First-principles data

[r²SCAN] Sr2FeGeN (space group P21/m): 2p-projected electron count per N site in the occupied bands = 4.5, occupied N 2p band center relative to the Fermi level = -3.07 eV
[r²SCAN] YZrAu6 (space group #25): 4d-projected electron count per Y site in the occupied bands = 2.3, occupied Y 4d band center relative to the Fermi level = -3.28 eV, 4d-projected electron count per Zr site in the occupied bands = 3.1, occupied Zr 4d band center relative to the Fermi level = -2.87 eV, 5d-projected electron count per Au site in the occupied bands = 9.6, occupied Au 5d band center relative to the Fermi level = -4.82 eV
[r²SCAN] NbVB3 (space group #63): 4d-projected electron count per Nb site in the occupied bands = 4.1, occupied Nb 4d band center relative to the Fermi level = -4.57 eV, 3d-projected electron count per V site in the occupied bands = 3.9, occupied V 3d band center relative to the Fermi level = -2.53 eV, 2p-projected electron count per B site in the occupied bands = 2.5, occupied B 2p band center relative to the Fermi level = -5.50 eV
[r²SCAN] PmAsO4 (space group #141): 2p-projected electron count per O site in the occupied bands = 4.9, O 2p-band center vs. VBM (occupied states) = -1.85 eV
[r²SCAN] SrZn2Ga3 (space group P6/mmm): 3d-projected electron count per Zn site in the occupied bands = 9.9, occupied Zn 3d band center relative to the Fermi level = -7.98 eV, 4s-projected electron count per Ga site in the occupied bands = 1.4, occupied Ga 4s band center relative to the Fermi level = -6.34 eV, 4p-projected electron count per Ga site in the occupied bands = 2.8, occupied Ga 4p band center relative to the Fermi level = -3.45 eV
[r²SCAN] Ni3Rh3Ga (space group R-3): 4p-projected electron count per Ga site in the occupied bands = 2.4, occupied Ga 4p band center relative to the Fermi level = -4.12 eV
[r²SCAN] NiRuZnAl (space group #47): 3d-projected electron count per Ni site in the occupied bands = 9.0, occupied Ni 3d band center relative to the Fermi level = -1.56 eV, 4d-projected electron count per Ru site in the occupied bands = 7.8, occupied Ru 4d band center relative to the Fermi level = -2.22 eV, 3d-projected electron count per Zn site in the occupied bands = 9.9, occupied Zn 3d band center relative to the Fermi level = -7.08 eV
[r²SCAN] Mg3PdAl3Sn2 (space group #189): 4d-projected electron count per Pd site in the occupied bands = 9.4, occupied Pd 4d band center relative to the Fermi level = -4.31 eV, 3p-projected electron count per Al site in the occupied bands = 2.5, occupied Al 3p band center relative to the Fermi level = -3.75 eV, 5s-projected electron count per Sn site in the occupied bands = 1.5, occupied Sn 5s band center relative to the Fermi level = -7.77 eV
[r²SCAN] AgGa5Bi (space group #123): 6s-projected electron count per Bi site in the occupied bands = 1.8, occupied Bi 6s band center relative to the Fermi level = -10.54 eV, 6p-projected electron count per Bi site in the occupied bands = 2.8, occupied Bi 6p band center relative to the Fermi level = -3.05 eV
[r²SCAN] Y3IrCu3 (space group #12): 4d-projected electron count per Y site in the occupied bands = 2.1, occupied Y 4d band center relative to the Fermi level = -2.21 eV, 5d-projected electron count per Ir site in the occupied bands = 8.3, occupied Ir 5d band center relative to the Fermi level = -2.60 eV, 3d-projected electron count per Cu site in the occupied bands = 9.7, occupied Cu 3d band center relative to the Fermi level = -3.25 eV
[r²SCAN] Ba2RhGa2 (space group #12): 4p-projected electron count per Ga site in the occupied bands = 2.5, occupied Ga 4p band center relative to the Fermi level = -1.83 eV
[r2SCAN+rVV10] RbHgAsSe3 (space group #11): 4p-projected electron count per As site in the occupied bands = 2.7, 4p-projected electron count per Se site in the occupied bands = 4.7, Se 4p-band center vs. VBM (occupied states) = -2.06 eV
[r²SCAN] KLiTiF6 (space group #149): 3p-projected electron count per K site in the occupied bands = 6.0, K 3p-band center vs. VBM (occupied states) = -8.47 eV, 3d-projected electron count per Ti site in the occupied bands = 1.7, Ti 3d-band center vs. VBM (occupied states) = -2.35 eV, 2p-projected electron count per F site in the occupied bands = 5.6, F 2p-band center vs. VBM (occupied states) = -1.12 eV
[r2SCAN+rVV10] K8Bi2Po (space group #71): 3p-projected electron count per K site in the occupied bands = 6.0, K 3p-band center vs. VBM (occupied states) = -15.03 eV, 6s-projected electron count per Bi site in the occupied bands = 1.8, Bi 6s-band center vs. VBM (occupied states) = -9.01 eV, 6p-projected electron count per Bi site in the occupied bands = 4.8, Bi 6p-band center vs. VBM (occupied states) = -0.41 eV
[r²SCAN] Y4N2Te2Se (space group #12): 5p-projected electron count per Te site in the occupied bands = 4.7, Te 5p-band center vs. VBM (occupied states) = -2.01 eV, 4p-projected electron count per Se site in the occupied bands = 4.7, Se 4p-band center vs. VBM (occupied states) = -3.28 eV
[r²SCAN] Y5Au4In (space group P4/mmm): 4d-projected electron count per Y site in the occupied bands = 2.1, occupied Y 4d band center relative to the Fermi level = -2.53 eV, 5d-projected electron count per Au site in the occupied bands = 9.6, occupied Au 5d band center relative to the Fermi level = -5.04 eV, 5s-projected electron count per In site in the occupied bands = 1.2, occupied In 5s band center relative to the Fermi level = -5.81 eV
[r2SCAN+rVV10] Fe2Se (space group #63): 3d-projected electron count per Fe site in the occupied bands = 6.6, occupied Fe 3d band center relative to the Fermi level = -2.90 eV, 4p-projected electron count per Se site in the occupied bands = 4.5, occupied Se 4p band center relative to the Fermi level = -3.59 eV
[r²SCAN] Zr2CuN (space group #63): 4d-projected electron count per Zr site in the occupied bands = 2.8, occupied Zr 4d band center relative to the Fermi level = -2.64 eV, 3d-projected electron count per Cu site in the occupied bands = 9.7, occupied Cu 3d band center relative to the Fermi level = -3.23 eV, 2p-projected electron count per N site in the occupied bands = 4.1, occupied N 2p band center relative to the Fermi level = -5.14 eV
[r²SCAN] Lu3TaO7 (space group Pnma): 5d-projected electron count per Lu site in the occupied bands = 1.1, Lu 5d-band center vs. VBM (occupied states) = -2.76 eV, 4f-projected electron count per Lu site in the occupied bands = 14, Lu 4f-band center vs. VBM (occupied states) = -2.00 eV, 5d-projected electron count per Ta site in the occupied bands = 2.3, Ta 5d-band center vs. VBM (occupied states) = -4.40 eV
[r2SCAN+rVV10] OsOF4 (space group #14): 5d-projected electron count per Os site in the occupied bands = 4.9, Os 5d-band center vs. VBM (occupied states) = -5.39 eV, 2p-projected electron count per O site in the occupied bands = 4.2, O 2p-band center vs. VBM (occupied states) = -5.03 eV, 2p-projected electron count per F site in the occupied bands = 5.5, F 2p-band center vs. VBM (occupied states) = -4.65 eV
[r²SCAN] NiRh2Sn4 (space group #166): 3d-projected electron count per Ni site in the occupied bands = 8.9, occupied Ni 3d band center relative to the Fermi level = -1.78 eV, 4d-projected electron count per Rh site in the occupied bands = 8.5, occupied Rh 4d band center relative to the Fermi level = -2.57 eV, 5s-projected electron count per Sn site in the occupied bands = 1.4, occupied Sn 5s band center relative to the Fermi level = -7.53 eV
[r²SCAN] Pt2InAl (space group #194): 5d-projected electron count per Pt site in the occupied bands = 9.1, occupied Pt 5d band center relative to the Fermi level = -3.68 eV, 5s-projected electron count per In site in the occupied bands = 1.1, occupied In 5s band center relative to the Fermi level = -6.27 eV, 5p-projected electron count per In site in the occupied bands = 2.1, occupied In 5p band center relative to the Fermi level = -3.80 eV
[r²SCAN] ZrTi2O6 (space group #1): 4d-projected electron count per Zr site in the occupied bands = 1.7, Zr 4d-band center vs. VBM (occupied states) = -3.27 eV, 3d-projected electron count per Ti site in the occupied bands = 1.9, Ti 3d-band center vs. VBM (occupied states) = -3.12 eV, 2p-projected electron count per O site in the occupied bands = 4.9, O 2p-band center vs. VBM (occupied states) = -2.28 eV
[r2SCAN+rVV10] Cs3ScSb2 (space group #72): 5p-projected electron count per Cs site in the occupied bands = 6.0, Cs 5p-band center vs. VBM (occupied states) = -9.84 eV, 3d-projected electron count per Sc site in the occupied bands = 1.6, Sc 3d-band center vs. VBM (occupied states) = -1.07 eV, 5s-projected electron count per Sb site in the occupied bands = 1.7, Sb 5s-band center vs. VBM (occupied states) = -7.90 eV